Simulation summary

[GW (G₀W₀@PBE)] ordered Na₀.₅Li₂.₅Sb (P3m1): calculated band gap = 1.21 eV